Calculated properties

## zinc-blende ZnS (#216)
PET-OMAD-S (machine-learned potential) results
heat of formation: -0.83 eV per atom
experimental value: formation enthalpy -201 kJ/mol, or -1.04 eV/atom (sphalerite, 298 K)